Computed values

NaB2F7 (No. 7) was studied in r2SCAN meta-GGA, where its average volume per atom equals 13.9 Å³/atom. Within GGA-PBE, KYO2 (No. 166) is found to have an average volume per atom of 16.4 Å³/atom.